Computed values

kesterite Ag2ZnSiS4; DFT-r2SCAN; unit cell volume 332.2 Å³; number of atoms in the cell 16
rocksalt hafnium carbide; DFT-PBE; unit cell volume (8 atoms) 99.84 Å³; volume per atom 12.48 Å³
Cu3Nb2O8 (space group P-1); r2SCAN+U; unit cell volume (13 atoms) 149.8 Å³
TiNbN2 (space group P-3m1); DFT-PBEsol; unit-cell volume 79.10 Å³; number of formula units Z 2; volume per atom 9.888 Å³
InAl3P3As (space group Pm); DFT-r2SCAN; unit cell volume 178.5 Å³; number of formula units Z 1
Cu2TiCl6 (space group R3); HSE06+D3(BJ); cell volume (hexagonal axes, Z = 3) 571.5 Å³
HfV3CN2 (space group Imm2); DFT-PBEsol; cell volume V 147.5 Å³; number of atoms in the cell 14
L12 scandium trialuminide (space group Pm-3m); DFT-PBEsol; unit cell volume 67.47 Å³; number of formula units Z 1; volume per atom 16.87 Å³
NaCaBN2 (space group I-4m2); DFT-r2SCAN; unit-cell volume (10 atoms) 176.0 Å³
Al5In3P4As2Sb2 (space group Cm); DFT-PBEsol; unit cell volume 797.2 Å³; number of formula units Z 2
HgMn5Br12 (space group C2/m); r2SCAN+U+rVV10; unit cell volume (Z = 2) 985.0 Å³
ZrV3C4 (space group Pm-3m); PET-OMAD-S (machine-learned potential); volume of the unit cell (8 atoms) 78.26 Å³; volume per atom 9.783 Å³
Ca4GeTe4S (space group I4); DFT-HSE06; unit-cell volume 605.1 Å³; number of formula units Z 2
MoO3 (space group Ama2); r2SCAN+rVV10; cell volume (16 atoms) 198.1 Å³
CuTcO4Br (space group C2/m); r2SCAN+U; unit cell volume 483.0 Å³; number of formula units Z 4
Pb2ZnGe2O7 (space group P-421m); MACE-MPA-0 (machine-learned potential); volume of the conventional unit cell (24 atoms) 380.9 Å³